DFT results

crystal & symmetry & theory & remark & ΔH_mix relative to BaS (Fm-3m) and BaSe (Fm-3m) [meV/atom] \\
\hline
ordered BaSe0.25S0.75 & Pm-3m & PBE+D3(BJ) & doubtful: it includes the strain energy of another functional's geometry & 10.13 \\